Calculated properties

- NaZr2VF11 (#12): r2SCAN+U dν/dP of the highest-wavenumber mode 7.9 cm-1/GPa, −d ln ω_max/d ln V 0.92, minimum mode Grüneisen parameter γ_min (ω ≥ 50 cm-1) -4.2, modulus of volume elasticity 73 GPa
- Sr2AlO3F (#129): r2SCAN meta-GGA dν/dP of the highest-wavenumber mode 2.8 cm-1/GPa, −d ln ω_max/d ln V 0.46, minimum mode Grüneisen parameter γ_min (ω ≥ 50 cm-1) 0.3, modulus of volume elasticity 117 GPa
- Rb2PdI2Br4 (I4/mmm): r2SCAN+rVV10 dν/dP of the highest-wavenumber mode 5.3 cm-1/GPa, −d ln ω_max/d ln V 0.39, minimum mode Grüneisen parameter γ_min (ω ≥ 50 cm-1) -0.3, modulus of volume elasticity 19 GPa
- LaGaOS2 (#57): r2SCAN meta-GGA dν/dP of the highest-wavenumber mode 7.5 cm-1/GPa, −d ln ω_max/d ln V 0.90, minimum mode Grüneisen parameter γ_min (ω ≥ 50 cm-1) 0.37, modulus of volume elasticity 85 GPa
- chalcopyrite AgAlSe2: r2SCAN meta-GGA dν/dP of the highest-wavenumber mode 6.7 cm-1/GPa, −d ln ω_max/d ln V 1.10, minimum mode Grüneisen parameter γ_min (ω ≥ 50 cm-1) 0.4, modulus of volume elasticity 59 GPa
- BeSnAsP (#24): r2SCAN meta-GGA dν/dP of the highest-wavenumber mode 13.2 cm-1/GPa, −d ln ω_max/d ln V 1.79, minimum mode Grüneisen parameter γ_min (ω ≥ 50 cm-1) -0.6, modulus of volume elasticity 73 GPa
- SbSe (#164): r2SCAN+rVV10 dν/dP of the highest-wavenumber mode 1.1 cm-1/GPa, −d ln ω_max/d ln V 0.16, minimum mode Grüneisen parameter γ_min (ω ≥ 50 cm-1) -0.09, modulus of volume elasticity 29 GPa
- γ-Nb4N3 (#139): r2SCAN meta-GGA dν/dP of the highest-wavenumber mode 3.7 cm-1/GPa, −d ln ω_max/d ln V 1.84, minimum mode Grüneisen parameter γ_min (ω ≥ 50 cm-1) 1.0, modulus of volume elasticity 300 GPa